Computed values

## CsGdCrS3 (Cmcm, orthorhombic)
r2SCAN+rVV10 results
unit cell volume (Z = 4): 657.4 Å³
volume per atom: 27.39 Å³

## Si5C3Ge2 (R3m, rhombohedral)
DFT-LDA results
unit cell volume (hexagonal axes, 30 atoms): 402.9 Å³

## K2CdZnF6 (Fm-3m)
MS2 results
unit cell volume (40 atoms): 603.8 Å³
volume per atom: 15.10 Å³

## VAlB4 (Pmmm, orthorhombic)
revPBE results
unit cell volume (6 atoms): 48.66 Å³

## As2SSe2 (Immm, orthorhombic)
r2SCAN meta-GGA results
unit cell volume: 221.6 Å³
number of formula units Z: 2

## NaMoTl2F6 (Fm-3m, cubic)
PET-OMat-S (machine-learned potential) results
unit cell volume: 684.4 Å³
number of formula units Z: 4

## CSi3 (P3m1)
r2SCAN meta-GGA results
unit cell volume (4 atoms): 59.12 Å³

## SnGe5Si2 (R3m, rhombohedral)
DFT (PBE) results
unit cell volume (hexagonal axes, 24 atoms): 585.5 Å³
volume per atom: 24.39 Å³

## BaSrZr2O6 (Fm-3m, cubic)
DFT (PBE) results
unit cell volume: 593.8 Å³
number of formula units Z: 4

## CdO (Fm-3m, cubic)
r2SCAN meta-GGA results
unit cell volume: 105.5 Å³
number of formula units Z: 4

## Sn5PbTe6 (P-31m, trigonal)
DFT-LDA results
unit cell volume (12 atoms): 376.3 Å³
volume per atom: 31.36 Å³

## Y6Cu2In (Immm, orthorhombic)
r2SCAN meta-GGA results
unit cell volume (36 atoms): 961.9 Å³
volume per atom: 26.72 Å³

## RhGa6 (Ccce, orthorhombic)
DFT (PBEsol) results
unit cell volume (Z = 4): 462.3 Å³

## CdZn3O4 (Pm, monoclinic)
DFT (PBEsol) results
unit cell volume: 102.8 Å³
number of formula units Z: 1
volume per atom: 12.85 Å³

## ZnCdSn2O6 (R3)
r2SCAN meta-GGA results
unit cell volume (hexagonal axes): 355.8 Å³
number of formula units Z: 3

## HfTaNb7 (Cm, monoclinic)
r2SCAN meta-GGA results
unit cell volume: 331.9 Å³
number of atoms in the cell: 18

## KBeAs (P6_3/mmc, hexagonal)
r2SCAN+rVV10 results
unit cell volume: 134.0 Å³
number of formula units Z: 2

## Cr3Co4Zn (R-3m)
r2SCAN meta-GGA results
unit cell volume (hexagonal axes): 270.6 Å³
number of atoms in the cell: 24

## CrTeO6 (P4mm, tetragonal)
DFT (PBEsol) results
unit cell volume (8 atoms): 103.1 Å³

## Mg4Al2Te7 (C2, monoclinic)
r2SCANh results
unit cell volume: 866.1 Å³
number of atoms in the cell: 26
volume per atom: 33.31 Å³

## Sr2Cu3AuSb4 (P-4m2)
r2SCAN meta-GGA results
unit cell volume (10 atoms): 232.3 Å³

## scheelite SrWO4 (I41/a)
r2SCAN meta-GGA results
unit cell volume: 352.1 Å³
number of formula units Z: 4

## Cs3O4F (I4/mmm, tetragonal)
r2SCAN meta-GGA results
unit cell volume: 387.4 Å³
number of formula units Z: 2

## BeZn2S3 (P3m1)
DFT (PBEsol) results
unit cell volume: 105.0 Å³
number of formula units Z: 1